Y(NO3)3 (100) surface (space group P21/c), outermost layer O, subsurface O and N; r2SCAN+rVV10; surface energy 0.1 J/m2
neodymium molybdenum oxide Nd2Mo4O15 (space group P-1); r2SCAN meta-GGA; mean Bader basin volume (Nd) 16.6 Å³; mean Bader basin volume (Mo) 10.4 Å³; mean Bader basin volume (O) 16.3 Å³
CoAl2 (space group P4/mmm); r2SCAN meta-GGA; quadrupole coupling size (Al) 20.7 MHz; highest NQR line (Al) 5.97 MHz
CdZnTe2(001) [P-4m2] [zincblende (100)]/RuAs2(101) [Pnnm]; r2SCAN+rVV10 with HSE06 band edges; conduction offset (film less substrate) 0.23 eV